Simulation summary

tetragonal SnNiRhLaAs (space group #129), (1 0 0) surface plane, 4.3 Å thin film / r2SCAN / surface energy per unit area: 1.02 J m⁻²
orthorhombic NbCa₂O₃ (space group #71), using the Ca₂VO₃ cell parameters / LDA (remark: doubtful: a missing or small moment may come from starting with too little spin, or none) / DOS within ~0.4 eV of EF: 0.460 states/eV per atom
monoclinic Ac₂NSeI (space group #12) / r2SCAN / average distance from Se to its 5 nearest neighbors: 3.166 Å
tetragonal Al₂Ti₂Zr (space group #127) / r2SCAN / E_f: -0.36 eV atom⁻¹